compound & space group & functional & result \\
\hline
S4 Si1 Zr1 & I4₁/amd & DFT (r2SCAN) & unit cell volume 509.7 Å³; number of atoms in the cell 24; volume per atom 21.24 Å³ \\
CsCdBr3 & P63/mmc & DFT (LDA) & volume of the unit cell (Z = 2) 317.7 Å³ \\
HfSe & Pnma & DFT (r2SCAN) & unit cell volume (Z = 4) 158.4 Å³ \\
Ge4 Hf1 Pd2 Ti1 & P4mm & DFT-PBEsol & unit cell volume (8 atoms) 128.2 Å³; volume per atom 16.03 Å³ \\
Cl2 N2 S2 Te1 & C2/c & r2SCAN+D4 & cell volume 1288 Å³; number of formula units Z 8; volume per atom 23.00 Å³ \\
B2 Cr1 Re1 & Amm2 & OFR2 & unit cell volume 72.96 Å³; number of formula units Z 2 \\
cubic SrZrO₃ & Pm3̄m & DFT-PBEsol & volume of the conventional unit cell 70.63 Å³; number of formula units Z 1; volume per atom 14.13 Å³ \\
O2 Sb2 Sr2 Te3 & C2/m & MACE-MPA-0+D3(BJ) (machine-learned potential) & volume of the unit cell 473.6 Å³; number of formula units Z 2; volume per atom 26.31 Å³ \\
Gd2NiO4 & I4/mmm & r2SCAN+U & conventional cell volume 171.9 Å³; number of formula units Z 2; volume per atom 12.28 Å³ \\
Cu2 In1 & Cmcm & hybrid DFT (HSE06) & unit cell volume (12 atoms) 185.0 Å³ \\
C2 Ca1 N2 Se2 & C2/c & r2SCAN+D3(BJ) & unit cell volume (Z = 4) 516.0 Å³ \\
Sc2AlIn3N6 & P1 & DFT-PBE & cell volume (12 atoms) 174.6 Å³; volume per atom 14.55 Å³ \\
Ge3 N8 Si3 & R3̄m & MACE-MPA-0 (machine-learned potential) & conventional cell volume (hexagonal axes, 42 atoms) 389.4 Å³; volume per atom 9.271 Å³ \\
In1 O5 Ra2 Y1 & Ima2 & DFT (r2SCAN) & volume of the unit cell (36 atoms) 672.5 Å³ \\
Bi2 Li9 Sb1 & Immm & DFT-PBEsol & unit cell volume (Z = 2) 430.0 Å³ \\
cubic BaTiO₃ & - & HISS & conventional cell volume (5 atoms) 62.24 Å³ \\